formula  space group  functional  result
TlAgZn2O4  R-3m  DFT (r2SCAN)  incompressibility 128 GPa
Sc$_{2}$MgC  R$\bar{3}$m, #166  DFT (r2SCAN)  spectral reflectance R(λ) at 450 nm 52 %; spectral reflectance R(λ) at 550 nm 52 %; spectral reflectance R(λ) at 633 nm 47 %; spectral reflectance R(λ) at 650 nm 47 %
K$_{2}$ThCl$_{8}$  C2/m, #12  r2SCAN+rVV10  d$_{NN}$(Cl–Cl) 2.06 Å; d$_{NN}$(Th–Cl) 2.69 Å; d$_{NN}$(K–Cl) 3.06 Å
NbNiGa  F$\bar{4}$3m, #216  hybrid DFT (HSE06)  calculated band gap E$_{g}$ 0.21 eV
Mg$_{3}$Ni$_{7}$As$_{4}$  C2/m, #12  DFT (r2SCAN)  modulus of rigidity 43.2 GPa; Young's modulus E 117 GPa; Poisson's ratio (μ) 0.35; density 6.77 g/cm3; incompressibility K 131 GPa; elastic anisotropy index Aᵁ 0.17
Sc$_{8}$Sn  I4/mmm, #139  DFT (r2SCAN)  mean Bader atomic volume of scandium 20.8 Å^3; mean Bader atomic volume of tin 40.9 Å^3
CaFe2O4-type MgAl$_{2}$O$_{4}$  -  r2SCAN0  calculated band gap E$_{g}$ 8.76 eV
TiBO$_{3}$  C2/c, #15  r2SCAN+U  percent change in lattice parameter a per 1% change in volume 0.22; percent change in lattice parameter b per 1% change in volume 0.23; Δc/c$_{0}$ in percent at a ΔV/V$_{0}$ of 1% 0.50